DFT results

crystal	symmetry	functional	total magnetic moment [μB per formula unit]
cubic La2NiMnO6 (lanthanum nickel manganese oxide)	Fm-3m, No. 225	r2SCAN+U	5.0